Simulation summary

We ran PBEsol on MnNi4Au (space group P-1) (remark: not the ground state) and found that its conventional cell volume is 70.66 Å³, its number of formula units Z is 1 and its volume per atom is 11.78 Å³.

When TaVC (space group P3m1) is calculated with r²SCAN, the conventional cell volume (Z = 1) is 37.16 Å³.

When TaAg2Al5 (space group I4/mmm) is calculated with PET-OMat-S (machine-learned potential), the conventional cell volume (Z = 2) is 264.9 Å³.

When BaCu4N2 (space group P-1) is calculated with r²SCAN, the conventional cell volume (63 atoms) is 924.2 Å³.

When LaOsIrSi (space group Cmcm) is calculated with r²SCAN, the conventional cell volume is 306.1 Å³ and the number of formula units Z is 4.

When GeSi5 (space group P3m1) is calculated with SevenNet-0 (machine-learned potential), the conventional cell volume is 125.3 Å³, the number of atoms in the cell is 6 and the volume per atom is 20.89 Å³.

When Ti2Al2N (space group P-3m1) is calculated with r2SCAN+D4, the conventional cell volume is 67.85 Å³ and the number of formula units Z is 1.

When ZnSn2 (space group Fm-3m) is calculated with AM05, the conventional cell volume (12 atoms) is 297.7 Å³ and the volume per atom is 24.81 Å³.

When Zr3Ti3Ge2Si (space group P-62m) is calculated with PBEsol, the conventional cell volume is 157.4 Å³ and the number of atoms in the cell is 9.

When TiSb2Rh9 (space group P-3m1) is calculated with PBEsol, the conventional cell volume (12 atoms) is 174.0 Å³ and the volume per atom is 14.50 Å³.

When Li3Ag3CuF8 (space group C2/m) is calculated with r2SCAN+U, the conventional cell volume (Z = 2) is 354.0 Å³.

We ran r2SCAN+rVV10 on C42H24N16Se2 (space group P-1) and found that its conventional cell volume (84 atoms) is 939.4 Å³ and its volume per atom is 11.18 Å³.